Calculated properties

HfPd₂Au₆ in C2/m by r2SCAN -> E_above_hull 10 meV per atom, cohesive energy of the solid 4.24 eV per atom, total DOS at the Fermi energy 0.31 per eV per atom, bare linear specific-heat coefficient γb 6.66 mJ/(mol K²), density ρ 16.94 g/cc, ΔHf (incl. SOC) -0.352 eV per atom
HfTi₃C₂Se₂ in P3m1 by r2SCAN -> E_above_hull 11 meV per atom, cohesive energy of the solid 6.32 eV per atom, total DOS at the Fermi energy 0.23 per eV per atom, bare linear specific-heat coefficient γb 4.24 mJ/(mol K²), density ρ 7.44 g/cc, ΔHf (incl. SOC) -1.230 eV per atom
La₂Ga₂BrCl in P3m1 by r2SCAN+rVV10 -> E_above_hull 11 meV per atom, cohesive energy of the solid 4.50 eV per atom, total DOS at the Fermi energy 0.11 per eV per atom, bare linear specific-heat coefficient γb 1.62 mJ/(mol K²), density ρ 5.24 g/cc
ScZr₂Sn₂ in P4/mbm by r2SCAN -> E_above_hull 92 meV per atom, cohesive energy of the solid 4.97 eV per atom, total DOS at the Fermi energy 0.56 per eV per atom, bare linear specific-heat coefficient γb 6.60 mJ/(mol K²), density ρ 6.67 g/cc, ΔHf (incl. SOC) -0.587 eV per atom
Ti₃MoGa₂ in P4/mmm by r2SCAN -> E_above_hull 58 meV per atom, cohesive energy of the solid 4.66 eV per atom, total DOS at the Fermi energy 0.46 per eV per atom, bare linear specific-heat coefficient γb 6.48 mJ/(mol K²), density ρ 6.66 g/cc
ScZnInGa in Pmmm by r2SCAN -> E_above_hull 36 meV per atom, cohesive energy of the solid 3.11 eV per atom, total DOS at the Fermi energy 0.29 per eV per atom, bare linear specific-heat coefficient γb 2.72 mJ/(mol K²), density ρ 6.65 g/cc
Ti₂PtGa₂ in P4/mbm by r2SCAN -> E_above_hull 47 meV per atom, cohesive energy of the solid 4.85 eV per atom, total DOS at the Fermi energy 0.53 per eV per atom, bare linear specific-heat coefficient γb 6.20 mJ/(mol K²), density ρ 9.07 g/cc, ΔHf (incl. SOC) -0.706 eV per atom
YScCu₂ in Amm2 by r2SCAN -> E_above_hull 46 meV per atom, cohesive energy of the solid 4.19 eV per atom, total DOS at the Fermi energy 0.87 per eV per atom, bare linear specific-heat coefficient γb 8.20 mJ/(mol K²), density ρ 5.53 g/cc
Pd₇InAs₂Te₂ in I4/mmm by r2SCAN -> E_above_hull 35 meV per atom, cohesive energy of the solid 3.87 eV per atom, total DOS at the Fermi energy 0.28 per eV per atom, bare linear specific-heat coefficient γb 7.8 mJ/(mol K²), density ρ 9.08 g/cc, ΔHf (incl. SOC) -0.417 eV per atom
Sr₂Ag₄SnGe₃ in P4̄m2 by r2SCAN -> E_above_hull 72 meV per atom, cohesive energy of the solid 3.29 eV per atom, total DOS at the Fermi energy 0.39 per eV per atom, bare linear specific-heat coefficient γb 9.1 mJ/(mol K²), density ρ 6.92 g/cc, ΔHf (incl. SOC) -0.296 eV per atom
HfCo₅P₂ in Immm by r2SCAN -> E_above_hull 128 meV per atom, cohesive energy of the solid 5.10 eV per atom, total DOS at the Fermi energy 0.50 per eV per atom, bare linear specific-heat coefficient γb 9.52 mJ/(mol K²), density ρ 9.55 g/cc, ΔHf (incl. SOC) -0.500 eV per atom
BaNi₂Cu₃ in Cmcm by r2SCAN -> E_above_hull 34 meV per atom, cohesive energy of the solid 3.82 eV per atom, total DOS at the Fermi energy 0.72 per eV per atom, bare linear specific-heat coefficient γb 10.14 mJ/(mol K²), density ρ 7.48 g/cc
Ca₂PtAu₃Sn₄ in P4̄m2 by r2SCAN -> E_above_hull 86 meV per atom, cohesive energy of the solid 3.86 eV per atom, total DOS at the Fermi energy 0.42 per eV per atom, bare linear specific-heat coefficient γb 10.0 mJ/(mol K²), density ρ 9.34 g/cc, ΔHf (incl. SOC) -0.548 eV per atom
Au₃GaAl in Pmmn by r2SCAN -> E_above_hull 56 meV per atom, cohesive energy of the solid 3.57 eV per atom, total DOS at the Fermi energy 0.24 per eV per atom, bare linear specific-heat coefficient γb 2.80 mJ/(mol K²), density ρ 12.79 g/cc, ΔHf (incl. SOC) -0.241 eV per atom
Mn₅GeSi₂ in Amm2 by r2SCAN -> E_above_hull 9 meV per atom, cohesive energy of the solid 3.98 eV per atom, total DOS at the Fermi energy 0.33 per eV per atom, bare linear specific-heat coefficient γb 6.32 mJ/(mol K²), density ρ 6.41 g/cc
NbVNiPt in Pmmm by r2SCAN -> E_above_hull 73 meV per atom, cohesive energy of the solid 5.78 eV per atom, total DOS at the Fermi energy 0.70 per eV per atom, bare linear specific-heat coefficient γb 6.60 mJ/(mol K²), density ρ 11.79 g/cc, ΔHf (incl. SOC) -0.424 eV per atom